Calculated properties

formula & functional & remark & result \\
\hline
glassy Zr60B26Ta14 & r2SCAN & a learned potential made the glass; this method failed its lab check & thermal conductivity at 100 K 1.76 W/m-K; thermal conductivity at 150 K 2.49 W/m-K; thermal conductivity at 200 K 3.19 W/m-K; thermal conductivity at 250 K 3.88 W/m-K; thermal conductivity at 400 K 5.94 W/m-K; thermal conductivity at 500 K 7.34 W/m-K \\
glassy Zr67Ti33 & r2SCAN & a learned potential made the glass; some cells are partly ordered; this method failed its lab check & thermal conductivity at 600 K 10.5 W/m-K \\
amorphous W76Al18Nb6 & r2SCAN & a learned potential made the glass; some cells are partly ordered; this method failed its lab check & thermal conductivity at 600 K 9.78 W/m-K \\
glassy W62Si38 & r2SCAN & a learned potential made the glass; this method failed its lab check & thermal conductivity at 100 K 1.64 W/m-K; thermal conductivity at 150 K 2.33 W/m-K; thermal conductivity at 200 K 3.00 W/m-K; thermal conductivity at 250 K 3.67 W/m-K; thermal conductivity at 400 K 5.70 W/m-K; thermal conductivity at 500 K 7.07 W/m-K \\